Task: estimate the DFT (PBEsol) result for Cd2HfSnO6 (space group R3).
Answer: lowest optical-branch frequency at the BZ center (negative for an imaginary mode) 79.03 cm-1, relative permittivity εr (electronic contribution, averaged over directions) 4.997, isotropically averaged refractive index n(λ → ∞) 2.236 and refractive index difference ne − no -0.062

Q: What does MACE-MPA-0 (machine-learned potential) give for Mo3Ta5 (space group P4/mmm)?
A: The lowest optical-branch frequency at the BZ center (negative for an imaginary mode) is 47.53 cm-1.

Q: What does SevenNet-0 (machine-learned potential) give for ordered ScTe0.5Se1.5 (space group P-4m2)?
A: The lowest optical-branch frequency at the BZ center (negative for an imaginary mode) is 52.14 cm-1.

Task: estimate the HSE12s result for Al3NiRu2 (space group P-3m1) (at p = 7.5 GPa).
Answer: lowest optical-branch frequency at the BZ center (negative for an imaginary mode) 220.9 cm-1

Task: estimate the r2SCAN+D3(BJ) result for AlF5KRb (space group Pmmm).
Answer: lowest optical-branch frequency at the BZ center (negative for an imaginary mode) 75.33 cm-1, relative permittivity εr (electronic contribution, averaged over directions) 1.852 and isotropically averaged refractive index n(λ → ∞) 1.361

Q: What does PET-OMat-S (machine-learned potential) give for Au3Co (space group R-3m)?
A: The lowest optical-branch frequency at the BZ center (negative for an imaginary mode) is 36.67 cm-1.

Task: estimate the DFT (PBEsol) result for Ca3Si5 (space group P-62m).
Answer: lowest optical-branch frequency at the BZ center (negative for an imaginary mode) 136.3 cm-1, phonon-limited basal-plane resistivity at room temperature 67.05 μΩ·cm, e-ph resistivity at room temperature (I ∥ c) 53.50 μΩ·cm, electron-phonon coupling strength λ 0.491 and electronic mean free path at room temperature 4.975 nm

Q: What does DFT (PBEsol) give for Ge3LuPt (space group I4mm)?
A: The lowest optical-branch frequency at the BZ center (negative for an imaginary mode) is 22.65 cm-1.

Task: estimate the r2SCAN+D4 result for CsNaPH (space group P3m1).
Answer: lowest optical-branch frequency at the BZ center (negative for an imaginary mode) 85.24 cm-1, relative permittivity εr (electronic contribution, averaged over directions) 4.206 and isotropically averaged refractive index n(λ → ∞) 2.051

Task: estimate the PET-OMat-S (machine-learned potential) result for Ag5Cu (space group P4/mmm).
Answer: lowest optical-branch frequency at the BZ center (negative for an imaginary mode) 54.29 cm-1

Task: estimate the DFT (PBEsol) result for Bi2LaY (space group R-3m) (+1% (10-10) biaxial strain).
Answer: lowest optical-branch frequency at the BZ center (negative for an imaginary mode) 82.50 cm-1

Q: What does PET-OMat-S (machine-learned potential) give for Au2CuMg3 (space group Cmmm) (at the lattice parameters of Mg3Ir2Cu)?
A: The lowest optical-branch frequency at the BZ center (negative for an imaginary mode) is 55.56 cm-1.

Task: estimate the HSEsol+SOC result for CuGaIrPd (space group F-43m).
Answer: lowest optical-branch frequency at the BZ center (negative for an imaginary mode) 157.4 cm-1

Task: estimate the HSE06 hybrid DFT result for CrB-type NbB (space group Cmcm) (-1.6% biaxial strain in the (001) plane).
Answer: lowest optical-branch frequency at the BZ center (negative for an imaginary mode) 229.2 cm-1

Task: estimate the EAM (force field) result for Mo3Ti (space group Immm).
Answer: lowest optical-branch frequency at the BZ center (negative for an imaginary mode) 155.8 cm-1

Task: estimate the CHGNet 0.3.0 (machine-learned potential) result for F6NaRh (space group R-3).
Answer: lowest optical-branch frequency at the BZ center (negative for an imaginary mode) 58.66 cm-1

Task: estimate the DFT (PBEsol) result for CoHf2V3 (space group R-3m).
Answer: lowest optical-branch frequency at the BZ center (negative for an imaginary mode) 109.1 cm-1, phonon-limited basal-plane resistivity at room temperature 44.93 μΩ·cm, e-ph resistivity at room temperature (I ∥ c) 36.55 μΩ·cm, electron-phonon coupling strength λ 0.273 and electronic mean free path at room temperature 4.947 nm

Q: What does DFT (PBEsol) give for Rb2AuBr (space group Fm-3m) (on the lattice of Cs2AuBr)?
A: The lowest optical-branch frequency at the BZ center (negative for an imaginary mode) is 41.57 cm-1.

Q: What does r2SCAN meta-GGA give for CuPdSnZn (space group I-4m2)?
A: The lowest optical-branch frequency at the BZ center (negative for an imaginary mode) is 97.69 cm-1, the phonon-limited basal-plane resistivity at room temperature is 10.14 μΩ·cm, the e-ph resistivity at room temperature (I ∥ c) is 19.66 μΩ·cm, the electron-phonon coupling strength λ is 0.332 and the electronic mean free path at room temperature is 12.28 nm.

Q: What does DFT (PBEsol) give for Cu8NbV (space group Cmmm)?
A: The lowest optical-branch frequency at the BZ center (negative for an imaginary mode) is 108.6 cm-1.

Q: What does r2SCAN meta-GGA give for rocksalt CNb (uniaxial strain ε = +0.75% along [111])?
A: The lowest optical-branch frequency at the BZ center (negative for an imaginary mode) is 505.7 cm-1.

Task: estimate the DFT-LDA result for CaMg2Sb2 (space group P-3m1) (at p = 4 GPa).
Answer: lowest optical-branch frequency at the BZ center (negative for an imaginary mode) 87.73 cm-1

Q: What does PET-OMat-S (machine-learned potential) give for Al2CoCuRu2Ti2 (space group P-4m2)?
A: The lowest optical-branch frequency at the BZ center (negative for an imaginary mode) is 139.2 cm-1.

Q: What does HSE06+D3 give for Br3Si (space group R-3) (at p = 4 GPa)?
A: The lowest optical-branch frequency at the BZ center (negative for an imaginary mode) is 40.33 cm-1.